{"formula": "ScAuSi", "sg": "P-6m2", "xc": "r²SCAN", "cell volume [Å³]": 106.0, "number of atoms in the cell": 6}
{"formula": "LaAg5", "sg": "F-43m", "xc": "PBEsol+D3", "conventional cell volume (24 atoms) [Å³]": 459.9}
{"formula": "PtAg", "sg": "R-3m", "xc": "EAM (force field)", "cell volume (hexagonal axes, Z = 6) [Å³]": 188.5, "volume per atom [Å³]": 15.71}
{"formula": "TlSe-type TlS", "xc": "r2SCANh", "volume of the unit cell [Å³]": 427.0, "number of formula units Z": 8}
{"formula": "Mg3Ag4Zn", "sg": "I4/mmm", "xc": "r²SCAN", "unit cell volume [Å³]": 276.5, "number of formula units Z": 2, "volume per atom [Å³]": 17.28}
{"formula": "MgScHf2N4", "sg": "Pmma", "xc": "r²SCAN", "conventional cell volume (16 atoms) [Å³]": 180.2}
{"formula": "ZrNH", "sg": "F-43m", "xc": "PET-OMAD-S (machine-learned potential)", "unit-cell volume [Å³]": 122.9, "number of formula units Z": 4}
{"formula": "HfZrCo2Ni2Zn2", "sg": "P-4m2", "xc": "r2SCAN+rVV10", "volume of the unit cell [Å³]": 106.8, "number of formula units Z": 1}
{"formula": "InGaAsSb", "sg": "R3m", "xc": "r2SCAN+D3(BJ)-ATM", "unit cell volume (hexagonal axes) [Å³]": 339.7, "number of formula units Z": 3, "volume per atom [Å³]": 28.31}
{"formula": "Ca2Pd2Be", "sg": "Immm", "xc": "r²SCAN", "unit cell volume (Z = 2) [Å³]": 199.9, "volume per atom [Å³]": 19.99}
{"formula": "Ca(OH)2·5H2O", "sg": "P1", "xc": "r²SCAN", "volume of the unit cell [Å³]": 146.6, "number of formula units Z": 1}
{"formula": "LaB3O6", "sg": "C2", "xc": "r²SCAN", "unit cell volume (Z = 4) [Å³]": 527.6, "volume per atom [Å³]": 13.19}
{"formula": "LaPt2Be3", "sg": "P6/mmm", "xc": "r²SCAN", "volume of the unit cell (Z = 1) [Å³]": 92.52}
{"formula": "Sr3Bi2", "sg": "P-3m1", "xc": "HSE", "unit cell volume (5 atoms) [Å³]": 204.2, "volume per atom [Å³]": 40.83}
{"formula": "tr6-CaSi2", "xc": "r2SCAN+rVV10", "cell volume V (hexagonal axes, 18 atoms) [Å³]": 390.2}
{"formula": "BeZnPb2Sb3P", "sg": "P1", "xc": "GGA-PBEsol", "volume of the unit cell (8 atoms) [Å³]": 224.6, "volume per atom [Å³]": 28.08}
{"formula": "CePd2Ga2", "sg": "P4/nmm", "xc": "r²SCAN", "unit-cell volume (Z = 2) [Å³]": 192.4}
{"formula": "NaP2TeO8", "sg": "C2/m", "xc": "r²SCAN", "unit cell volume [Å³]": 319.2, "number of formula units Z": 2}
{"formula": "InGaNSb", "sg": "Pmc21", "xc": "GGA-PBEsol", "unit cell volume (Z = 2) [Å³]": 168.0}
{"formula": "Zn2InN", "sg": "Cmcm", "xc": "revPBE", "unit cell volume (Z = 4) [Å³]": 277.1}
{"formula": "Zr8Mo4O16(PO5)(PO4)7", "sg": "P1", "xc": "r2SCAN+U", "unit cell volume [Å³]": 1134, "number of atoms in the cell": 69, "volume per atom [Å³]": 16.44}
{"formula": "EuHg7Zn8Se8S8", "sg": "R3m", "xc": "HSEsol", "unit cell volume (hexagonal axes) [Å³]": 2314, "number of atoms in the cell": 96}
{"formula": "CdMnTi2O6", "sg": "R3", "xc": "GGA-PBE", "unit cell volume (hexagonal axes, Z = 3) [Å³]": 345.6, "volume per atom [Å³]": 11.52}
{"formula": "TiPdAl", "sg": "P63/mmc", "xc": "HSE", "cell volume [Å³]": 90.90, "number of formula units Z": 2}
{"formula": "KLi2YF6", "sg": "Fm-3m", "xc": "HSE", "conventional cell volume (40 atoms) [Å³]": 415.6}
{"formula": "δ′-LiAl3", "sg": "Pm-3m", "xc": "r²SCAN", "cell volume V [Å³]": 63.88, "number of formula units Z": 1, "volume per atom [Å³]": 15.97}
{"formula": "InAlN2", "sg": "Cm", "xc": "MACE-MPA-0 (machine-learned potential)", "volume of the unit cell [Å³]": 314.5, "number of atoms in the cell": 24}
{"formula": "B4AlSb3As2", "sg": "Imm2", "xc": "GGA-PBEsol", "volume of the conventional unit cell (Z = 2) [Å³]": 354.3, "volume per atom [Å³]": 17.71}
{"formula": "LaBr2", "sg": "I4/mmm", "xc": "rev-vdW-DF2", "unit cell volume [Å³]": 174.2, "number of formula units Z": 2}
{"formula": "NbWAl", "sg": "Cmcm", "xc": "optB88-vdW", "unit cell volume [Å³]": 198.9, "number of formula units Z": 4}
{"formula": "YIrAl4Si2", "sg": "P4/mmm", "xc": "r²SCAN", "cell volume [Å³]": 141.4, "number of formula units Z": 1}
{"formula": "AgLaO2", "sg": "R-3m", "xc": "GGA-PBEsol", "unit cell volume (hexagonal axes) [Å³]": 181.4, "number of atoms in the cell": 12}